Simulation summary

crystal, space group, system, functional, result
CdMg2S3, Fdd2, S_i, r2SCAN with HSE06 band edges, double donor level (2+/1+) above Ev 0.46 eV; double donor level (2+/1+) below Ec 3.11 eV; donor level (1+/0) above Ev 0.65 eV; donor level (1+/0) below Ec 2.92 eV; transition level (0/2−) above Ev 3.32 eV; transition level (0/2−) below Ec 0.25 eV
WMoSe4, Cmm2, "N on Se's site, site 4e at 0 0.38 0.83", r2SCAN+rVV10 with HSE06 band edges, acceptor level (0/1−) above Ev 0.33 eV; acceptor level (0/1−) below Ec 1.17 eV